{"formula": "La3AgSiSe7", "sg": "P6_3", "case": "substitutional zirconium on the lanthanum site (Zr_La)", "xc": "DD-RSH-CAM", "donor level (+1/0) above E_v [eV]": 1.82, "donor level (+1/0) below E_c [eV]": 0.70}
{"formula": "BaGe2O5", "sg": "Cmce", "case": "substitutional nitrogen on the oxygen site (N_O), frac. coords [0, 0.17, 0.4], Wyckoff symbol 8f", "xc": "r2SCAN with HSE06 band edges", "triple donor level (+3/+2) above E_v [eV]": 0.08, "triple donor level (+3/+2) below E_c [eV]": 3.83, "acceptor level (0/-1) above E_v [eV]": 1.74, "acceptor level (0/-1) below E_c [eV]": 2.17}
{"formula": "BaMg5As4", "sg": "P-3m1", "case": "substitutional neodymium on the barium site (Nd_Ba)", "xc": "HSE06", "remark": "4f levels left out", "donor level (+1/0) above E_v [eV]": 1.37, "donor level (+1/0) below E_c [eV]": 0.02}
{"formula": "CaMgSi", "sg": "Pnma", "case": "silicon vacancy (V_Si)", "xc": "DD-RSH-CAM", "remark": "further charges may be stable", "double donor level (+2/+1) above E_v [eV]": 0.16, "double donor level (+2/+1) below E_c [eV]": 0.05, "donor level (+1/0) above E_v [eV]": 0.19, "donor level (+1/0) below E_c [eV]": 0.01}
{"formula": "BaMgBiF", "sg": "P4/nmm", "case": "substitutional oxygen on the bismuth site (O_Bi)", "xc": "r2SCAN+rVV10 with HSE06 band edges", "donor level (+1/0) above E_v [eV]": 1.25, "donor level (+1/0) below E_c [eV]": 0.24}
{"formula": "HfO2", "sg": "Pca21", "case": "Ta on Hf's site next to Y on Hf's site", "xc": "PBE0", "remark": "some electrons of Ta_Hf–Y_Hf(-5) may be the host's own; Ta_Hf–Y_Hf(-5) may not be converged; some electrons of Ta_Hf–Y_Hf(-6) may be the host's own; Ta_Hf–Y_Hf(-6) may not be converged", "transition level (-5/-6) above E_v [eV]": 6.09}
{"formula": "Cu2MoO4", "sg": "Fddd", "case": "N on O's site", "xc": "HSE06", "acceptor level (0/-1) above E_v [eV]": 0.85, "acceptor level (0/-1) below E_c [eV]": 1.69}
{"formula": "Lu5GaS9", "sg": "P-1", "case": "substitutional manganese on the gallium site (Mn_Ga)", "xc": "r2SCAN with HSE06 band edges", "donor level (+1/0) above E_v [eV]": 0.48, "donor level (+1/0) below E_c [eV]": 2.27, "acceptor level (0/-1) above E_v [eV]": 1.10, "acceptor level (0/-1) below E_c [eV]": 1.66}
{"formula": "ZnRh2O4", "sg": "Fd-3m", "case": "V on Rh's site", "xc": "HSE06", "remark": "further charges may be stable", "donor level (+1/0) above E_v [eV]": 0.75, "donor level (+1/0) below E_c [eV]": 2.15}
{"formula": "4H-SiC", "case": "complex formed by substitutional germanium on the silicon site and the carbon vacancy (Ge_Si–V_C)", "xc": "r2SCAN", "double donor level (+2/+1) above E_v [eV]": 1.18, "donor level (+1/0) above E_v [eV]": 1.40, "acceptor level (0/-1) above E_v [eV]": 2.20, "double acceptor level (-1/-2) above E_v [eV]": 2.32}
{"formula": "Sn3O4", "sg": "P4_2/mbc", "case": "hydrogen at an interstitial site (H_i)", "xc": "r2SCAN with HSE06 band edges", "transition level (+1/-1) above E_v [eV]": 1.65, "transition level (+1/-1) below E_c [eV]": 0.70}
{"formula": "Sr2ZnP2", "sg": "Ibam", "case": "phosphorus on the zinc site (P_Zn)", "xc": "r2SCAN+rVV10 with HSE06 band edges", "remark": "further charges may be stable", "transition level (+3/+1) above E_v [eV]": 0.27, "transition level (+3/+1) below E_c [eV]": 1.13, "donor level (+1/0) above E_v [eV]": 0.74, "donor level (+1/0) below E_c [eV]": 0.66, "acceptor level (0/-1) above E_v [eV]": 0.85, "acceptor level (0/-1) below E_c [eV]": 0.55}
{"formula": "beta-Ga2O3", "sg": "C2/m", "case": "complex formed by substitutional indium on the gallium site and the gallium vacancy (In_Ga–V_Ga)", "xc": "PBE0", "remark": "In_Ga–v_Ga(-3) may not be converged; In_Ga–v_Ga can rearrange into a lower defect", "triple acceptor level (-2/-3) above E_v [eV]": 2.68}
{"formula": "Ba3Hf2O7", "sg": "I4/mmm", "case": "oxygen vacancy (V_O), Wyck. 2b, frac. coords. 0 0 0.5", "xc": "HSE06", "remark": "further charges may be stable", "double donor level (+2/+1) above E_v [eV]": 3.33, "double donor level (+2/+1) below E_c [eV]": 1.86, "donor level (+1/0) above E_v [eV]": 4.32, "donor level (+1/0) below E_c [eV]": 0.86}
{"formula": "AgCu2NbSe4", "sg": "P-42m", "case": "substitutional gadolinium on the silver site (Gd_Ag)", "xc": "r2SCAN+rVV10 with HSE06 band edges", "remark": "4f levels left out", "donor level (+1/0) above E_v [eV]": 1.32, "donor level (+1/0) below E_c [eV]": 0.70, "acceptor level (0/-1) above E_v [eV]": 1.87}
{"formula": "GeAt4O12", "sg": "P-1", "case": "substitutional terbium on the astatine site (Tb_At), 2i position, fractional coordinates 0.01, 0.72, 0.33", "xc": "HSE06", "remark": "further charges may be stable; 4f levels left out", "transition level (0/-2) above E_v [eV]": 1.45, "transition level (0/-2) below E_c [eV]": 1.85}